{"formula": "Ag dissolved in Al at 650 K", "xc": "r²SCAN", "grain boundary segregation free energy [eV]": -0.217, "grain boundary segregation energy for the lowest-energy site [eV]": -0.273, "volume misfit of the solute atom [Å^3]": 1.89}